{"formula": "LaMgAg2", "sg": "R-3m", "xc": "DFT (r2SCAN)", "interband imaginary permittivity ε″ at 3 eV": 7.8, "interband imaginary permittivity ε″ at 5 eV": 6.7}
{"formula": "AcBi₂Rb₃Se₆", "sg": "C2/m", "xc": "r2SCAN shifted to the HSE06 gap + SOC", "refractive index n for 589 nm light polarised normal to (001)": 3.01, "refractive index at 589 nm for light polarized along b": 3.57, "index of refraction for a-polarized light (589 nm)": 3.59}